Calculated properties

Calculations on TaMoN in P4/nmm with r2SCAN yield a formation energy of -0.89 eV/atom.